Calculated properties

Formula & Symmetry & Functional & Remark & Optical absorption edge taken at α = 1 μm⁻¹ [eV] \\
\hline
CuAu-ordered In$_{0.5}$Al$_{0.5}$As & P-4m2, #115 & r²SCAN with independent particles and HSE06's gap, where absorption reaches 1 per μm & - & 1.79 \\
LuCuO3 & P-1 & r²SCAN+U+rVV10 with independent particles and r²SCAN+U+rVV10's gap, where absorption reaches 1 per μm & by direct transitions alone, 0.23 eV above the indirect gap & 0.60 \\